First-principles data

r²SCAN+rVV10 run on CuN3 (I41/amd, No. 141) finished: ε_misfit on Si(001) (best match with symmetry retained) = 2.9 %, MCIA on the silicon (001) substrate for mismatch up to 2% = 236 Å², epitaxial strain on Si(001) (best simple symmetry-preserving lattice match) = 2.87 %, lattice mismatch strain with Si(001) at the best simple match = 2.9 %
r²SCAN with HSE06 band edges run on Mg3HgS4 (P-43m, No. 215), V(Hg) center (remark: further charges may be stable) finished: (3+/2+) CTL above the VBM = 0.19 eV, (3+/2+) CTL below the CBM = 2.79 eV, (1−/2−) CTL above the VBM = 1.86 eV, (1−/2−) CTL below the CBM = 1.11 eV
r²SCAN with HSE06 band edges run on yavapaiite-type BaGe(PO4)2, O(i) center (remark: further charges may be stable) finished: ZPL energy for hole capture by the -2 charge state = 3.29 eV, Franck–Condon shift for hole capture at charge -2 = 1.12 eV, average vibrational quantum for hole capture by a center of charge -2 = 60 meV, ΔEb (classical, nonradiative hole capture, q = -2) = 1.05 eV, photoluminescence peak energy for radiative recombination of a valence-band hole with the defect in charge state -2 = 2.17 eV, full width at half maximum of the emission band at 300 K for hole capture at charge -2 = 0.67 eV
r2SCAN run on CaYMgGa (F-43m, No. 216) finished: volume-normalised absorption cross-section of a small spherical particle in water over 400–700 nm = 15 μm²/μm³, volume-normalised absorption cross-section of a small spherical particle in water over 700–1350 nm = 6.3 μm²/μm³
r2SCAN run on ferroelectric Sn2P2S6 finished: dimensionless Fröhlich coupling strength for electrons = 2.66, electron-polaron binding energy Eb = 52 meV, e⁻ polaron eff. mass = 1.3 m0, averaged LO-phonon energy ELO = 19 meV
HSE06 run on Sr2CaPBi (P4/mmm, No. 123), at 6 GPa finished: calculated min. direct gap = 0.525 eV
HSE06 run on substitutional Zn on Ge or Si sites at the Si0.5Ge0.5/Si(110) interface, 1.19×10¹⁴ per cm² (remark: the alloy is an ordered stand-in) finished: E_seg (from bulk Si) = -0.53 eV, interfacial segregation energy relative to bulk Si0.5Ge0.5 = 0.05 eV, E(impurity in Si0.5Ge0.5) − E(impurity in Si) = -0.57 eV
r²SCAN+U run on NaDyNiWO6 (P21), at 300 K finished: median free path of the heat carriers = 55 nm, thermal-conductivity-weighted median phonon group velocity = 2.8 km s⁻¹, median relaxation time of heat-carrying phonons = 17 ps
r²SCAN+rVV10 run on C8H2Cl5N (P21/m, No. 11) finished: electron effective mass mn* (density of states) = 3.0 m0, effective conduction band density of states (300 K) = 1.3e+20 per cm³, energy separation between the two lowest conduction bands = 0.18 eV, effective mass of holes = 4.2 m0, m*_DOS,h = 4.8 m0, valence-band effective DOS at 300 K = 2.6e+20 per cm³
HSE06 run on MnH2Se2O8 (P21/c, No. 14) finished: calculated direct band gap = 3.92 eV
r²SCAN+rVV10 run on beta-TeI finished: mean on-site interatomic force constant (IFC) for Te = 87 N/m, mean on-site interatomic force constant (IFC) for I = 46 N/m
HSE06 run on Ba2BiRhO6 (Fm-3m, No. 225) finished: calculated bandgap energy = 0.0 eV
HSE06 run on Sc3In3Ga2N8 (P2/m), +1.2% biaxial strain in the (010) plane finished: calculated bandgap energy = 2.2 eV
HSE06 run on BaYCuCoO5 (P4/nmm, No. 129) finished: calculated bandgap energy = 2.5 eV
r2SCAN run on Sc2MnCu3 (P63/mmc, No. 194) finished: smallest copper–copper separation d_min = 2.50 Å, shortest Mn–Cu distance = 2.54 Å, shortest Sc–Cu distance = 2.92 Å
HSE06 + SOC run on Ca2Bi2O2Se3 (C2/m, No. 12) finished: undoped electrical conductivity over relaxation time at 600 K = 0.00051 ×10¹⁸ per Ω m s, undoped electrical conductivity over relaxation time at 900 K = 0.024 ×10¹⁸ per Ω m s
r²SCAN+rVV10 with HSE06 band edges run on Mg3CdTe4 (P-43m, No. 215), V(Cd) center, in the growth that favours it most finished: formation energy for EF in the middle of the band gap = 1.51 eV
r2SCAN run on NaCaGeO3(OH) (P21, No. 4) finished: elastic constant C11 = 123 GPa, elastic constant C12 = 64.6 GPa, elastic constant C13 = 57.9 GPa, elastic constant C22 = 139 GPa, elastic constant C23 = 51.7 GPa, elastic constant C33 = 133 GPa
r²SCAN with HSE06 band edges run on SrCaSi (Pnma, No. 62), N(Si) center, in the growth that favours it most finished: formation energy for EF in the middle of the band gap = 1.18 eV
r²SCAN+rVV10 with HSE06 band edges run on layered LiNbO2(0001) on a cubic SrS(100) substrate finished: VBO (LiNbO2 − SrS) = 2.13 eV, CBO (LiNbO2 − SrS) = 1.07 eV
TM run on SrSb (P63/mmc, No. 194) finished: atomic volume = 36 Å³/atom
SCAN+rVV10 run on Ta2WSi6 (C222, No. 21) finished: DOS within ~0.2 eV of EF = 0.268 states/eV per atom
r2SCAN run on Y2PdCuAl4 (Amm2), (102) surface, ending in Y over Al and PdAl finished: work function = 3.5 eV
r2SCAN run on MgCdS2 (R3m, No. 160) finished: vibrational Helmholtz free energy at 50 K = 38 meV per atom, vibrational Helmholtz free energy at 100 K = 35 meV per atom, vibrational Helmholtz free energy at 200 K = 17 meV per atom, vibrational Helmholtz free energy at 298 K = -10 meV per atom, vibrational Helmholtz free energy at 600 K = -134 meV per atom, vibrational Helmholtz free energy at 1000 K = -358 meV per atom
r²SCAN with HSE06 band edges run on ZrTiO4 (P2/c, No. 13), Fe(Zr) center, in the growth that favours it most (remark: further charges may be stable) finished: defect formation energy of the 0 charge state for EF at the valence band edge = 2.26 eV, defect formation energy of the -1 charge state for EF at the valence band edge = 3.72 eV
r²SCAN+DMFT at 600 K with a fixed double counting, paramagnetic, with an assumed rate for phonons run on CoTe (P4/nmm, No. 129), double counting: fixed, bands: r2scan, kelvin: 600 (remark: with mostly assumed scattering) finished: ρ(T = 600 K) calculated within DMFT = 73 uOhm cm
PET-OMat-S (machine-learned potential) run on CdSn2Se2Te (I4/mmm, No. 139) finished: lowest zone-center optical phonon frequency (negative if imaginary) = -46.64 cm^-1
r2SCAN run on hcp Mg(0001) surface, Mg-terminated, with Mg beneath finished: mean in-plane tensile surface stress = 0.8 N/m
r2SCAN run on La2Ni5Cu12 (R-3m, No. 166) finished: magnetization M = 0.0 μB per atom
MACE-MPA-0 (machine-learned potential) run on Ba3Zn3AsP2H3 (R3, No. 146) finished: bulk modulus K = 51 GPa
r2SCAN run on ZrTiCo (Imma) finished: E_form = -0.2 eV per atom
r2SCAN run on BaCuO2 (Cmcm, No. 63) finished: D_calc = 5.87 g cm⁻³, energy relative to competing phases = -26 meV per atom, E_coh = 4.77 eV per atom